DFT results

Compound	Symmetry	Method	Result
TiMo2Ru3	No. 187	SevenNet-0 (machine-learned potential)	cell volume 90.24 Å³; number of formula units Z 1
PdPtGeSi	No. 31	MACE-MPA-0 (machine-learned potential)	conventional cell volume 126.3 Å³; number of formula units Z 2
GaBAsSb	No. 160	MACE-MPA-0 (machine-learned potential)	volume of the unit cell (hexagonal axes) 251.6 Å³; number of atoms in the cell 12
HfTa2O6	No. 164	DFT-PBEsol	cell volume 91.71 Å³; number of atoms in the cell 9
AgAlO2	P63/mmc	r2SCANh	unit cell volume (8 atoms) 87.52 Å³; volume per atom 10.94 Å³
CoTe5	No. 65	DFT-PBEsol	unit cell volume 328.0 Å³; number of formula units Z 2
Ti3Te7	No. 12	r2SCAN+rVV10	volume of the unit cell (80 atoms) 2234 Å³
CaAlSi2	P-3m1	r2SCANh	cell volume (Z = 2) 168.5 Å³; volume per atom 21.06 Å³
NiMoO4	No. 113	r2SCAN+U	unit cell volume 128.5 Å³; number of atoms in the cell 12; volume per atom 10.71 Å³
KBa11Ru3OsH24O3F	No. 6	DFT-r2SCAN	unit cell volume 642.8 Å³; number of formula units Z 1; volume per atom 14.61 Å³
TaTiC2	No. 123	DFT-r2SCAN	volume of the conventional unit cell 42.62 Å³; number of formula units Z 1; volume per atom 10.65 Å³
pyrite-type PtAs2	-	HSE06+D3	volume of the conventional unit cell (Z = 4) 205.9 Å³
V4MnMo3	Im-3m	PET-OMat-S (machine-learned potential)	conventional cell volume 222.3 Å³; number of atoms in the cell 16
NbCoRhPd	No. 47	DFT-r2SCAN	cell volume 56.32 Å³; number of atoms in the cell 4
NiAl	No. 198	DFT-PBEsol	unit cell volume (Z = 4) 95.94 Å³; volume per atom 11.99 Å³
SrHSBr	P63mc	DFT-r2SCAN	conventional cell volume (Z = 2) 226.3 Å³
MgMoN2	No. 194	PET-OMAD-S (machine-learned potential)	conventional cell volume 76.53 Å³; number of atoms in the cell 8
LaYO3	No. 164	MACE-MPA-0 (machine-learned potential)	unit-cell volume (10 atoms) 151.7 Å³
BaMoO3	No. 63	DFT-PBEsol	unit-cell volume 273.2 Å³; number of formula units Z 4
NaBa2(HF2)F4	No. 12	DFT-r2SCAN	cell volume V (20 atoms) 325.4 Å³
ordered In0.8Ga0.2P0.2As0.8	No. 107	DFT-PBE	unit cell volume (20 atoms) 450.3 Å³
AgAuO2	No. 14	DFT-r2SCAN	volume of the conventional unit cell (8 atoms) 115.7 Å³; volume per atom 14.46 Å³
HoAl2	No. 227	DFT-PBEsol	conventional cell volume (Z = 8) 468.5 Å³
hexagonal TiB2	-	optB88-vdW	unit-cell volume (3 atoms) 25.73 Å³
TiWCP	No. 160	DFT-r2SCAN	unit-cell volume (hexagonal axes) 152.8 Å³; number of formula units Z 3
NaCdInBi2	No. 10	r2SCAN+rVV10	conventional cell volume 308.7 Å³; number of atoms in the cell 10
Cs2CuVS4	No. 70	r2SCAN+rVV10	volume of the conventional unit cell (Z = 8) 1832 Å³; volume per atom 28.63 Å³
B20 AlPt	P213	EAM (force field)	unit cell volume 122.5 Å³; number of atoms in the cell 8; volume per atom 15.31 Å³
ordered Hf0.5Ti0.5NBr	No. 11	PBE+D3(BJ)	volume of the unit cell (12 atoms) 235.9 Å³
Sc2RhPd	Immm	DFT-PBEsol	unit-cell volume (8 atoms) 134.3 Å³; volume per atom 16.79 Å³
InGa2N3	No. 36	r2SCAN+rVV10	cell volume V 300.5 Å³; number of formula units Z 4
FeNi2	No. 227	EAM (force field)	cell volume V 273.6 Å³; number of atoms in the cell 24